First-principles data

Task: estimate the LDA result for triclinic AgCuIn2SeSTe2 in P1 (remark: doubtful: it includes the strain energy of another functional's geometry).
Answer: ΔE_mix vs. C2 AgCuIn2Se2Te2 and C2 AgCuIn2S2Te2 -1.146 meV per atom